Simulation summary

amorphous Si31Ge20Te49
functional: r2SCAN+rVV10
remark: a learned potential made the glass
phonon entropy at 300 K: 4.67 k_B per atom
zero-point vibrational energy: 32.3 meV atom⁻¹

Hf3CuZn2 (space group P4/mmm)
functional: DFT (r2SCAN)
energy above the convex hull: 54 meV atom⁻¹
cohesive energy: 4.50 eV atom⁻¹
N(EF): 0.78 per eV per atom
unrenormalised electronic heat capacity coefficient: 10.98 mJ/(mol K²)
volumetric mass density: 11.63 g/cc
formation enthalpy with spin-orbit coupling: -0.177 eV atom⁻¹

GaInSeS2 (space group Cmc21, No. 36)
functional: r2SCAN+rVV10
phonon entropy Sph(50 K): 20.5 J/(mol K)
phonon entropy Sph(100 K): 57.5 J/(mol K)
phonon entropy Sph(200 K): 120.0 J/(mol K)
phonon entropy Sph(298 K): 164.0 J/(mol K)
phonon entropy Sph(600 K): 247.0 J/(mol K)
phonon entropy Sph(1000 K): 310.0 J/(mol K)

Ga3NiTi12 (space group Pmmm, No. 47)
functional: DFT (r2SCAN)
energy above the convex hull: 8 meV atom⁻¹
cohesive energy: 4.64 eV atom⁻¹
N(EF): 0.72 per eV per atom
unrenormalised electronic heat capacity coefficient: 27.2 mJ/(mol K²)
volumetric mass density: 5.52 g/cc

Pt6Sr2SiB (space group R-3m, No. 166)
functional: DFT (r2SCAN)
energy above the convex hull: 28 meV atom⁻¹
cohesive energy: 5.69 eV atom⁻¹
N(EF): 0.21 per eV per atom
unrenormalised electronic heat capacity coefficient: 5.0 mJ/(mol K²)
volumetric mass density: 12.73 g/cc
formation enthalpy with spin-orbit coupling: -0.795 eV atom⁻¹

CuCo2 (space group P-3m1, No. 164)
functional: DFT (r2SCAN)
energy above the convex hull: 90 meV atom⁻¹
cohesive energy: 4.36 eV atom⁻¹
N(EF): 0.51 per eV per atom
unrenormalised electronic heat capacity coefficient: 3.63 mJ/(mol K²)
volumetric mass density: 9.14 g/cc

sodium fluoride (NaF) (space group Pm-3m, No. 221)
functional: r2SCAN, harmonic, at constant volume
lattice specific heat at 298 K in the harmonic approximation (r2SCAN): 45.4 J/(mol K)
experiment: NaF (Fm-3m): heat capacity 11 cal/(mol K) (298 K)

Zn3Au5La2 (space group Ibam, No. 72)
functional: DFT (r2SCAN)
energy above the convex hull: 33 meV atom⁻¹
cohesive energy: 3.57 eV atom⁻¹
N(EF): 0.49 per eV per atom
unrenormalised electronic heat capacity coefficient: 11.5 mJ/(mol K²)
volumetric mass density: 11.6 g/cc
formation enthalpy with spin-orbit coupling: -0.646 eV atom⁻¹

PdCo3 (space group P63/mmc, No. 194)
functional: PBEsol+DMFT
electronic heat capacity coefficient: 110.84 mJ/(mol K²)

U4PuO10 (space group R-3m)
functional: r2SCAN+U
energy above the convex hull: 13 meV atom⁻¹
N(EF): 0.18 per eV per atom
unrenormalised electronic heat capacity coefficient: 6.3 mJ/(mol K²)
volumetric mass density: 11.04 g/cc
density of states at the Fermi level with spin-orbit coupling: 0.21 per eV per atom

Ni3Pt3Co2 (space group Cm, No. 8)
functional: PBEsol+DMFT
electronic heat capacity coefficient: 136.08 mJ/(mol K²)

InCa4Sb (space group P4/mmm, No. 123)
functional: DFT (r2SCAN)
energy above the convex hull: 35 meV atom⁻¹
cohesive energy: 2.95 eV atom⁻¹
N(EF): 0.12 per eV per atom
unrenormalised electronic heat capacity coefficient: 1.74 mJ/(mol K²)
volumetric mass density: 3.07 g/cc
formation enthalpy with spin-orbit coupling: -0.743 eV atom⁻¹